Calculated properties

CdCl2-type nickel(II) iodide (R-3m, rhombohedral) by revPBE+D3 (remark: D3 may have made this false; in its own antiferromagnetic order) → net spin moment 0.0 Bohr magnetons per atom